First-principles data

formula, space group, system, observed, theory, remark, result
Sr5Se4S, I4/mmm, -, -, r²SCAN+rVV10, -, vibrational free energy at 50 K 23 meV/atom; vibrational free energy at 100 K 18 meV/atom; vibrational free energy at 200 K -5 meV/atom; vibrational free energy at 298 K -40 meV/atom; vibrational free energy at 600 K -192 meV/atom; vibrational free energy at 1000 K -452 meV/atom
Tl2ZrI2Br4, C2/m, -, -, r²SCAN+rVV10, -, 4p-projected electron count per Br site in the occupied bands 5.3; VBM-referenced center of mass of the occupied Br 4p partial DOS -1.87 eV
pyrochlore Y2Ge2O7, Fd-3m, interstitial germanium, -, DFT-HSE06, further charges may be stable, (+4/+2) transition level above the valence band 2.84 eV; (+4/+2) transition level below the conduction band 2.35 eV; (+2/0) transition level above the valence band 4.29 eV; (+2/0) transition level below the conduction band 0.89 eV
Cu2S, P4_32_12, -, -, DFT-r2SCAN, -, powder d_eff 0.00 pm/V; maximum SHG coefficient d for parallel pump and harmonic polarizations 0.00 pm/V
CuW0.75Mo0.25O4, P-1, random solid solution, -, DFT-r2SCAN, -, mixing enthalpy ΔH_mix 0.3 meV/atom; symmetric Margules parameter W 0.010 eV per shared site; net spin magnetization 0.00 Bohr magnetons per atom; density ρ 7.20 g/cm³; V/V_Vegard − 1 -0.1 %
Ti4S, P2/c, -, -, DFT-r2SCAN, -, density ρ 4.32 g/cm³; E_hull (compound itself excluded from the hull) 171 meV/atom; E_coh per atom 4.90 eV/atom; DOS at EF 0.75 per eV per atom
monoclinic perovskite BiMnO3, C2/c, "Bi_Mn–Mn_Bi double antisite, charge: 0", -, r²SCAN+U, -, defect formation energy E_form of a closely spaced antisite pair 2.21 eV
GaGeSe, R-3m, holes, -, r²SCAN + SOC, "The undoped crystal's own electrons and holes change the coefficient by 10 μV/K or more up to 10¹⁸ per cm³ at 900 K, and the second set's often at heavier doping and lower temperature too. Those values hang on the gap, and on giving electrons and holes the same relaxation time. r2SCAN usually makes a gap too narrow. HSE06 gives these bands a gap of 0.98 eV", thermopower at 600 K for a doping level of 1e+18 cm⁻³ 526 μV/K; thermopower at 600 K for a doping level of 1e+19 cm⁻³ 333 μV/K; thermopower at 600 K for a doping level of 1e+20 cm⁻³ 160 μV/K; thermopower at 600 K for a doping level of 1e+21 cm⁻³ 57 μV/K
HgSnAs2, I-42d, -, -, DFT-r2SCAN, without scattering by electrons, "κ_lat along the a axis at 300 K from the phonon Boltzmann equation in r2SCAN 1.03 W/m·K; b-axis lattice thermal conductivity at 300 K from the Boltzmann transport equation with r2SCAN 1.03 W/m·K; lattice thermal conductivity along [001] at 300 K obtained by solving the BTE with r2SCAN force constants 1.11 W/m·K; Tr(κL)/3 of the isotopically pure material at 300 K (BTE, r2SCAN functional) 1.06 W/m·K; lattice thermal conductivity along the most conductive direction at 300 K (BTE, r2SCAN) 1.11 W/m·K"
BaSr4Mg5, P4/mmm, -, -, DFT-r2SCAN, -, Ba-5d N(EF) per eV per Ba atom 1.09; Sr-4d N(EF) per eV per Sr atom 1.01
MnGa2AsO8, Cmmm, -, -, r²SCAN+U, -, Mn-3d N(EF) per eV per Mn atom 0.24; Ga-4s N(EF) per eV per Ga atom 0.00; Ga-4p N(EF) per eV per Ga atom 0.008; As-4s N(EF) per eV per As atom 0.00; As-4p N(EF) per eV per As atom 0.005; O-2p N(EF) per eV per O atom 0.51
Y2HfO5, C2/c, -, -, DFT-r2SCAN, -, bulk modulus B 153 GPa
BiAlF6, R-3, "substitutional germanium impurity at the bismuth site, site fraction 1/4", -, DFT-r2SCAN, -, total spin magnetic moment of the cell 1 μB; largest local magnetic moment (spin contribution) 0.348 μB
Na2SrSn3O8, R3m, -, -, DFT-r2SCAN, -, nearest-neighbour Sn–O distance 2.06 Å; nearest-neighbour Na–O distance 2.25 Å; nearest-neighbour Sr–O distance 2.32 Å
C11H6AgNO4, P-1, -, -, r²SCAN+rVV10, -, elastic tensor component C45 2.5 GPa; elastic tensor component C46 2.0 GPa; elastic tensor component C56 0.2 GPa
FeRhBe2, Fm-3m, "double counting: fixed, bands: pbesol, kelvin: 600", -, "PBEsol+DMFT at 600 K with a fixed double counting, paramagnetic", -, gap in the paramagnetic DMFT spectral function 0.0 eV; DMFT quasiparticle mass enhancement m*/mb 2.91; DMFT-calculated electronic heat capacity coefficient per f.u. 40.5 mJ/(mol K²); maximum persistent local magnetic moment along one axis in the paramagnetic state (DMFT) 1.64 μB; maximum instantaneous local moment along a single axis (DMFT) 2.15 μB
Cs5As2Br12, R-3m, -, -, r²SCAN+rVV10, -, average phonon frequency ⟨ω⟩ 86 1/cm; equivalent Debye temperature for the first phonon frequency moment 166 K; max. phononic bandgap width 13 1/cm; ZPE 16.1 meV/atom; specific heat cv at 298 K 0.262 J/(g K)
FeCo6, R-3m, -, -, DFT-r2SCAN, -, small-sphere absorption in water over the 400–700 nm range 16 μm²/μm³; small-sphere absorption in water over the 700–1350 nm range 4.6 μm²/μm³
Mg4PbSi, P4/mmm, -, -, DFT-r2SCAN, -, electronic density of states N(EF) with SO coupling 0.04 per eV per atom
pseudobrookite MgTi2O5, -, -, band gap = 3.6 eV (298 K), DFT-HSE06, -, calculated smallest valence-to-conduction band separation at the same k-point 4.55 eV
In4AlN5, R3m, "uniaxial strain ∥ [1-100]: -4.5%, transverse dimensions constant", -, optB88-vdW, -, calculated band gap Eg 0.0 eV
Sc4SeS3, Cmmm, -, -, DFT-r2SCAN, -, ΔHf -2.0 eV/atom
Li3CuFe2O6, C2/m, -, -, r²SCAN+U, -, energy above the ground-state hull 28 meV/atom; density ρ 4.51 g/cm³
vacancy-ordered double perovskite Rb2PdI6, -, -, -, r²SCAN+rVV10, -, reflectance (λ = 450 nm) 16 %; reflectance (λ = 550 nm) 6 %; reflectance (λ = 633 nm) 30 %; reflectance (λ = 650 nm) 35 %
Pt2InSb, P-6m2, -, -, DFT-HSE06, -, calculated band gap including spin-orbit coupling 0.00 eV
PdAuIn, Imma, constrained to the NiAuIn lattice, -, DFT-PBEsol, -, "near-Fermi-level density of states (DOS, window half-width ≈ 0.2 eV) 0.347 states/eV per atom"
GeSbTe3, P-31m, no spin, -, r²SCAN+D4, -, ΔHf -0.1 eV/atom
ScGa3 contact on 6H-SiC(0001), -, -, -, DFT-r2SCAN, -, interfacial energy γ 1.33 J/m2
Tl2PbNpI8, P2/m, -, -, r²SCAN+U, -, Vzz(Tl) 12.2 ×10²¹ V/m²; EFG asymmetry (Tl) 0.20; Vzz(Pb) -18.3 ×10²¹ V/m²; EFG asymmetry (Pb) 0.24
RbPd2Se3, R-3m, -, -, r²SCAN+rVV10, -, ΔHf -0.7 eV/atom
Pb2TiO(SeO3)2ClF, P2_1, -, -, DFT-r2SCAN, signs depend on the cell's orientation, linear EO (Pockels) coefficient r61 -0.28 pm/V; linear EO (Pockels) coefficient r63 0.20 pm/V
CsAlMo2O8, P-3m1, -, -, r²SCAN shifted to the HSE06 gap, -, "E_onset (direct absorption, α = 1/μm) 5.59 eV; calculated blueshift of the absorption onset from the bandgap 0.17 eV; E_onset (direct absorption, α = 10/μm) 5.70 eV; α at 589 nm (direct transitions only) 0.00 per μm; ideal PCE at 0.5 μm absorber thickness (direct transitions only) 0.0 %"